Calculated properties

## Ta$_{5}$Nb$_{5}$Ir$_{2}$ (C2/m)
r2SCAN meta-GGA results
plasma frequency: 4.13 eV
root mean square (RMS) electron velocity on the Fermi surface: 4.80 ×10⁵ m/s
product of electrical resistivity ρ and carrier mean free path λ: 14.7 ×10⁻¹⁶ Ω m²
smallest intraband plasma frequency: 3.97 eV
ħω_p (max): 4.40 eV
product of bulk resistivity and mean free path (ρ$_{0λ}$) along the optimal axis: 13.0 ×10⁻¹⁶ Ω m²

## Ca$_{5}$RhAu$_{4}$ (P4/mmm)
r2SCAN meta-GGA results
plasma frequency: 5.42 eV
root mean square (RMS) electron velocity on the Fermi surface: 6.74 ×10⁵ m/s
product of electrical resistivity ρ and carrier mean free path λ: 12.8 ×10⁻¹⁶ Ω m²
smallest intraband plasma frequency: 5.22 eV
ħω_p (max): 5.79 eV
product of bulk resistivity and mean free path (ρ$_{0λ}$) along the optimal axis: 11.9 ×10⁻¹⁶ Ω m²

## Ir$_{3}$CuGa$_{4}$ (I4/mmm)
r2SCAN meta-GGA results
plasma frequency: 3.99 eV
root mean square (RMS) electron velocity on the Fermi surface: 6.45 ×10⁵ m/s
product of electrical resistivity ρ and carrier mean free path λ: 21.8 ×10⁻¹⁶ Ω m²
smallest intraband plasma frequency: 3.14 eV
ħω_p (max): 4.35 eV
product of bulk resistivity and mean free path (ρ$_{0λ}$) along the optimal axis: 18.4 ×10⁻¹⁶ Ω m²

## FeNiCu (Imm2)
r2SCAN meta-GGA results
plasma frequency: 6.90 eV
root mean square (RMS) electron velocity on the Fermi surface: 6.57 ×10⁵ m/s
product of electrical resistivity ρ and carrier mean free path λ: 8.05 ×10⁻¹⁶ Ω m²
smallest intraband plasma frequency: 6.41 eV
ħω_p (max): 7.60 eV
product of bulk resistivity and mean free path (ρ$_{0λ}$) along the optimal axis: 5.66 ×10⁻¹⁶ Ω m²

## Zr$_{3}$Pt (Pm-3n)
r2SCAN meta-GGA results
plasma frequency: 3.88 eV
root mean square (RMS) electron velocity on the Fermi surface: 3.07 ×10⁵ m/s
product of electrical resistivity ρ and carrier mean free path λ: 11.0 ×10⁻¹⁶ Ω m²

## Ba2Zn4GaSn3 (P-4m2)
r2SCAN meta-GGA results
plasma frequency: 3.77 eV
root mean square (RMS) electron velocity on the Fermi surface: 6.92 ×10⁵ m/s
product of electrical resistivity ρ and carrier mean free path λ: 26.8 ×10⁻¹⁶ Ω m²
smallest intraband plasma frequency: 2.00 eV
ħω_p (max): 4.40 eV
product of bulk resistivity and mean free path (ρ$_{0λ}$) along the optimal axis: 20.7 ×10⁻¹⁶ Ω m²

## ScZr$_{2}$Au$_{3}$ (Cmmm)
r2SCAN meta-GGA results
plasma frequency: 2.83 eV
root mean square (RMS) electron velocity on the Fermi surface: 3.13 ×10⁵ m/s
product of electrical resistivity ρ and carrier mean free path λ: 20.9 ×10⁻¹⁶ Ω m²
smallest intraband plasma frequency: 2.30 eV
ħω_p (max): 3.12 eV
product of bulk resistivity and mean free path (ρ$_{0λ}$) along the optimal axis: 17.3 ×10⁻¹⁶ Ω m²

## V$_{6}$WAl (Amm2)
r2SCAN meta-GGA results
plasma frequency: 3.52 eV
root mean square (RMS) electron velocity on the Fermi surface: 2.32 ×10⁵ m/s
product of electrical resistivity ρ and carrier mean free path λ: 10.4 ×10⁻¹⁶ Ω m²
smallest intraband plasma frequency: 2.83 eV
ħω_p (max): 4.29 eV
product of bulk resistivity and mean free path (ρ$_{0λ}$) along the optimal axis: 7.16 ×10⁻¹⁶ Ω m²

## FeIn2TeO8 (Cmmm)
r²SCAN+U results
plasma frequency: 0.99 eV
root mean square (RMS) electron velocity on the Fermi surface: 2.06 ×10⁵ m/s
product of electrical resistivity ρ and carrier mean free path λ: 135 ×10⁻¹⁶ Ω m²
smallest intraband plasma frequency: 0.34 eV
ħω_p (max): 1.56 eV
product of bulk resistivity and mean free path (ρ$_{0λ}$) along the optimal axis: 69.6 ×10⁻¹⁶ Ω m²

## Ti$_{6}$AuZn (Pm-3)
r2SCAN meta-GGA results
plasma frequency: 2.45 eV
root mean square (RMS) electron velocity on the Fermi surface: 1.88 ×10⁵ m/s
product of electrical resistivity ρ and carrier mean free path λ: 16.4 ×10⁻¹⁶ Ω m²

## LaGaC (C2/m)
r2SCAN meta-GGA results
plasma frequency: 2.79 eV
root mean square (RMS) electron velocity on the Fermi surface: 5.36 ×10⁵ m/s
product of electrical resistivity ρ and carrier mean free path λ: 35.2 ×10⁻¹⁶ Ω m²
smallest intraband plasma frequency: 2.20 eV
ħω_p (max): 3.07 eV
product of bulk resistivity and mean free path (ρ$_{0λ}$) along the optimal axis: 29.9 ×10⁻¹⁶ Ω m²

## Ca$_{2}$Cu$_{2}$Sn$_{3}$ (Cmcm)
r2SCAN meta-GGA results
plasma frequency: 3.79 eV
root mean square (RMS) electron velocity on the Fermi surface: 6.03 ×10⁵ m/s
product of electrical resistivity ρ and carrier mean free path λ: 22.2 ×10⁻¹⁶ Ω m²
smallest intraband plasma frequency: 2.66 eV
ħω_p (max): 4.52 eV
product of bulk resistivity and mean free path (ρ$_{0λ}$) along the optimal axis: 15.2 ×10⁻¹⁶ Ω m²

## CuZnCr4Se8 (F-43m)
r2SCAN meta-GGA results
plasma frequency: 1.69 eV
root mean square (RMS) electron velocity on the Fermi surface: 2.51 ×10⁵ m/s
product of electrical resistivity ρ and carrier mean free path λ: 45.1 ×10⁻¹⁶ Ω m²
charge-current spin polarization P$_{j}$: 55 %

## Ba2NiAs3 (Fmmm)
r²SCAN+rVV10 results
plasma frequency: 2.25 eV
root mean square (RMS) electron velocity on the Fermi surface: 2.86 ×10⁵ m/s
product of electrical resistivity ρ and carrier mean free path λ: 32.0 ×10⁻¹⁶ Ω m²
smallest intraband plasma frequency: 1.06 eV
ħω_p (max): 3.12 eV
product of bulk resistivity and mean free path (ρ$_{0λ}$) along the optimal axis: 19.2 ×10⁻¹⁶ Ω m²

## MgRh$_{2}$Zn$_{2}$ (C2/m)
r2SCAN meta-GGA results
plasma frequency: 4.68 eV
root mean square (RMS) electron velocity on the Fermi surface: 5.10 ×10⁵ m/s
product of electrical resistivity ρ and carrier mean free path λ: 12.6 ×10⁻¹⁶ Ω m²
smallest intraband plasma frequency: 4.59 eV
ħω_p (max): 4.81 eV
product of bulk resistivity and mean free path (ρ$_{0λ}$) along the optimal axis: 11.0 ×10⁻¹⁶ Ω m²

## ZrTi2Rh2In3 (Amm2)
r2SCAN meta-GGA results
plasma frequency: 2.76 eV
root mean square (RMS) electron velocity on the Fermi surface: 3.88 ×10⁵ m/s
product of electrical resistivity ρ and carrier mean free path λ: 27.1 ×10⁻¹⁶ Ω m²
smallest intraband plasma frequency: 1.91 eV
ħω_p (max): 3.90 eV
product of bulk resistivity and mean free path (ρ$_{0λ}$) along the optimal axis: 14.7 ×10⁻¹⁶ Ω m²

## Tm$_{2}$Ni$_{2}$In (Cmmm)
r2SCAN meta-GGA results
plasma frequency: 4.63 eV
root mean square (RMS) electron velocity on the Fermi surface: 5.72 ×10⁵ m/s
product of electrical resistivity ρ and carrier mean free path λ: 13.8 ×10⁻¹⁶ Ω m²
smallest intraband plasma frequency: 2.88 eV
ħω_p (max): 5.45 eV
product of bulk resistivity and mean free path (ρ$_{0λ}$) along the optimal axis: 9.91 ×10⁻¹⁶ Ω m²

## PdZn$_{2}$ (Cmm2)
r2SCAN meta-GGA results
plasma frequency: 3.58 eV
root mean square (RMS) electron velocity on the Fermi surface: 6.16 ×10⁵ m/s
product of electrical resistivity ρ and carrier mean free path λ: 25.8 ×10⁻¹⁶ Ω m²
smallest intraband plasma frequency: 2.81 eV
ħω_p (max): 4.18 eV
product of bulk resistivity and mean free path (ρ$_{0λ}$) along the optimal axis: 19.9 ×10⁻¹⁶ Ω m²

## Sc$_{4}$Pd$_{3}$Pt$_{2}$ (C2/m)
r2SCAN meta-GGA results
plasma frequency: 3.78 eV
root mean square (RMS) electron velocity on the Fermi surface: 4.31 ×10⁵ m/s
product of electrical resistivity ρ and carrier mean free path λ: 16.1 ×10⁻¹⁶ Ω m²
smallest intraband plasma frequency: 3.41 eV
ħω_p (max): 4.37 eV
product of bulk resistivity and mean free path (ρ$_{0λ}$) along the optimal axis: 12.5 ×10⁻¹⁶ Ω m²

## ScGaGe2 (I4/mmm)
r2SCAN meta-GGA results
plasma frequency: 6.21 eV
root mean square (RMS) electron velocity on the Fermi surface: 9.09 ×10⁵ m/s
product of electrical resistivity ρ and carrier mean free path λ: 12.4 ×10⁻¹⁶ Ω m²
smallest intraband plasma frequency: 5.29 eV
ħω_p (max): 6.62 eV
product of bulk resistivity and mean free path (ρ$_{0λ}$) along the optimal axis: 11.6 ×10⁻¹⁶ Ω m²

## La$_{2}$ZnGe$_{2}$ (C2/m)
r2SCAN meta-GGA results
plasma frequency: 2.05 eV
root mean square (RMS) electron velocity on the Fermi surface: 2.99 ×10⁵ m/s
product of electrical resistivity ρ and carrier mean free path λ: 38.9 ×10⁻¹⁶ Ω m²
smallest intraband plasma frequency: 1.68 eV
ħω_p (max): 2.44 eV
product of bulk resistivity and mean free path (ρ$_{0λ}$) along the optimal axis: 28.6 ×10⁻¹⁶ Ω m²

## Ti$_{2}$MoAu (P4/mmm)
r2SCAN meta-GGA results
plasma frequency: 4.36 eV
root mean square (RMS) electron velocity on the Fermi surface: 3.84 ×10⁵ m/s
product of electrical resistivity ρ and carrier mean free path λ: 10.7 ×10⁻¹⁶ Ω m²
smallest intraband plasma frequency: 4.02 eV
ħω_p (max): 4.52 eV
product of bulk resistivity and mean free path (ρ$_{0λ}$) along the optimal axis: 10.1 ×10⁻¹⁶ Ω m²

## PdCuAu$_{14}$ (P4/mmm)
r2SCAN meta-GGA results
plasma frequency: 7.20 eV
root mean square (RMS) electron velocity on the Fermi surface: 11.1 ×10⁵ m/s
product of electrical resistivity ρ and carrier mean free path λ: 11.2 ×10⁻¹⁶ Ω m²
smallest intraband plasma frequency: 7.19 eV
ħω_p (max): 7.23 eV
product of bulk resistivity and mean free path (ρ$_{0λ}$) along the optimal axis: 11.0 ×10⁻¹⁶ Ω m²

## MgGa$_{5}$ (P-62m)
r2SCAN meta-GGA results
plasma frequency: 10.13 eV
root mean square (RMS) electron velocity on the Fermi surface: 13.5 ×10⁵ m/s
product of electrical resistivity ρ and carrier mean free path λ: 6.77 ×10⁻¹⁶ Ω m²
smallest intraband plasma frequency: 9.88 eV
ħω_p (max): 10.61 eV
product of bulk resistivity and mean free path (ρ$_{0λ}$) along the optimal axis: 6.22 ×10⁻¹⁶ Ω m²

## Zr$_{4}$PS$_{5}$ (C2/m)
r2SCAN meta-GGA results
plasma frequency: 3.20 eV
root mean square (RMS) electron velocity on the Fermi surface: 4.56 ×10⁵ m/s
product of electrical resistivity ρ and carrier mean free path λ: 23.9 ×10⁻¹⁶ Ω m²
smallest intraband plasma frequency: 1.85 eV
ħω_p (max): 3.82 eV
product of bulk resistivity and mean free path (ρ$_{0λ}$) along the optimal axis: 14.8 ×10⁻¹⁶ Ω m²

## La$_{2}$TaRh$_{3}$Ge$_{4}$ (P-4m2)
r2SCAN meta-GGA results
plasma frequency: 3.32 eV
root mean square (RMS) electron velocity on the Fermi surface: 3.49 ×10⁵ m/s
product of electrical resistivity ρ and carrier mean free path λ: 18.2 ×10⁻¹⁶ Ω m²
smallest intraband plasma frequency: 1.96 eV
ħω_p (max): 3.82 eV
product of bulk resistivity and mean free path (ρ$_{0λ}$) along the optimal axis: 14.9 ×10⁻¹⁶ Ω m²

## TmNi4As2 (P42/mnm)
r2SCAN meta-GGA results
plasma frequency: 2.86 eV
root mean square (RMS) electron velocity on the Fermi surface: 2.63 ×10⁵ m/s
product of electrical resistivity ρ and carrier mean free path λ: 17.8 ×10⁻¹⁶ Ω m²
smallest intraband plasma frequency: 2.39 eV
ħω_p (max): 3.62 eV
product of bulk resistivity and mean free path (ρ$_{0λ}$) along the optimal axis: 11.6 ×10⁻¹⁶ Ω m²

## V$_{6}$FePd (Pm-3)
r2SCAN meta-GGA results
plasma frequency: 2.66 eV
root mean square (RMS) electron velocity on the Fermi surface: 2.35 ×10⁵ m/s
product of electrical resistivity ρ and carrier mean free path λ: 17.4 ×10⁻¹⁶ Ω m²

## CoRu$_{5}$Ir$_{6}$ (Immm)
r2SCAN meta-GGA results
plasma frequency: 4.88 eV
root mean square (RMS) electron velocity on the Fermi surface: 3.80 ×10⁵ m/s
product of electrical resistivity ρ and carrier mean free path λ: 8.63 ×10⁻¹⁶ Ω m²
smallest intraband plasma frequency: 4.50 eV
ħω_p (max): 5.20 eV
product of bulk resistivity and mean free path (ρ$_{0λ}$) along the optimal axis: 7.77 ×10⁻¹⁶ Ω m²

## CrRu$_{6}$Ga$_{5}$ (Cmmm)
r2SCAN meta-GGA results
plasma frequency: 4.64 eV
root mean square (RMS) electron velocity on the Fermi surface: 3.78 ×10⁵ m/s
product of electrical resistivity ρ and carrier mean free path λ: 10.3 ×10⁻¹⁶ Ω m²
smallest intraband plasma frequency: 4.22 eV
ħω_p (max): 4.91 eV
product of bulk resistivity and mean free path (ρ$_{0λ}$) along the optimal axis: 9.42 ×10⁻¹⁶ Ω m²

## V$_{4}$CNS$_{2}$ (P-3m1)
r2SCAN meta-GGA results
plasma frequency: 2.16 eV
root mean square (RMS) electron velocity on the Fermi surface: 1.41 ×10⁵ m/s
product of electrical resistivity ρ and carrier mean free path λ: 17.4 ×10⁻¹⁶ Ω m²
smallest intraband plasma frequency: 0.98 eV
ħω_p (max): 2.55 eV
product of bulk resistivity and mean free path (ρ$_{0λ}$) along the optimal axis: 12.4 ×10⁻¹⁶ Ω m²

## Mg$_{4}$FeRh$_{5}$ (P4/mmm)
r2SCAN meta-GGA results
plasma frequency: 5.78 eV
root mean square (RMS) electron velocity on the Fermi surface: 7.29 ×10⁵ m/s
product of electrical resistivity ρ and carrier mean free path λ: 11.0 ×10⁻¹⁶ Ω m²
smallest intraband plasma frequency: 4.08 eV
ħω_p (max): 6.47 eV
product of bulk resistivity and mean free path (ρ$_{0λ}$) along the optimal axis: 8.66 ×10⁻¹⁶ Ω m²